We ran r2SCAN+rVV10 on Ac2TbTe6Tl3 in C2/m and found that its cell volume V (24 atoms) is 908.4 Å³ and its volume per atom is 37.85 Å³.